First-principles data

With r²SCAN+U shifted to the HSE06 gap, we obtain for Ba2CeCo2O6 [C2/m] a refractive index at 26° from [001] at a wavelength of 589 nm of 2.14, a refractive index at 589 nm for light polarized along b of 2.15 and a n (λ = 589 nm, E at 56° to a) of 2.24.
Calculations on At₂Ba₇H₁₂ [No. 174] with r²SCAN shifted to the HSE06 gap + SOC yield an ordinary index no at 589 nm (E ⊥ c) of 2.15 and a refractive index for 589 nm light polarised parallel to the c-axis of 2.13.